[LDA] MoIr [P-6m2]: unit cell volume = 28.81 Å³, number of atoms in the cell = 2
[r2SCAN+rVV10] IrAl15Bi8As8 [C2]: unit cell volume = 1703 Å³, number of formula units Z = 2
[PBEsol] CaAu2GaAl [P4/nmm]: unit cell volume (Z = 2) = 198.4 Å³
[r2SCAN] Ca3YPt4 [I4/mmm]: unit cell volume = 334.4 Å³, number of formula units Z = 2
[r2SCAN+rVV10] cubic Na2WO4 (sodium tungstate) [Fd-3m]: unit cell volume = 737.7 Å³, number of atoms in the cell = 56
[PBEsol] chalcopyrite LiInTe2 [I-42d]: unit cell volume = 518.8 Å³, number of atoms in the cell = 16, volume per atom = 32.43 Å³
[PBEsol] InAuO [P4/mmm]: unit cell volume = 51.31 Å³, number of formula units Z = 1, volume per atom = 17.10 Å³
[PBEsol] Sc3NiAl3Si2 [P-62m]: unit cell volume = 145.4 Å³, number of atoms in the cell = 9
[r2SCAN] monoclinic GaSc2O4 [C2/c]: unit cell volume = 741.4 Å³, number of atoms in the cell = 56
[PBE+D3] orthorhombic CuPbSrO3 [Imm2]: unit cell volume (Z = 2) = 182.8 Å³
[r2SCAN] orthorhombic Nb2TaGe6 [C222]: unit cell volume (18 atoms) = 289.8 Å³, volume per atom = 16.10 Å³
[PBEsol+D3(BJ)] wurtzite aluminum nitride [P63mc]: unit cell volume = 41.46 Å³, number of atoms in the cell = 4
[SG4] BeZn3Se4 [I-42m]: unit cell volume (16 atoms) = 333.1 Å³
[r2SCAN] NaCl-type zirconium monosulfide: unit cell volume (Z = 4) = 142.6 Å³, volume per atom = 17.82 Å³
[SevenNet-l3i5 (machine-learned potential)] trigonal AlGa2N3 [P3m1]: unit cell volume (6 atoms) = 68.16 Å³
[r2SCAN+rVV10] monoclinic BeNa2B2O5 [C2/c]: unit cell volume = 402.0 Å³, number of formula units Z = 4, volume per atom = 10.05 Å³